Formula & Space group & System & Method & Hydrogen adsorption energy calculated with the RPBE functional [eV] & ΔE$_{ads}$(OOH) at the RPBE level [eV] & RPBE adsorption energy difference ΔE_H − ΔE_OOH [eV] \\
\hline
Ir2Pt2Cu & R-3m & (0001) surface, slab: large & RPBE & -0.19 & 4.45 & -4.64 \\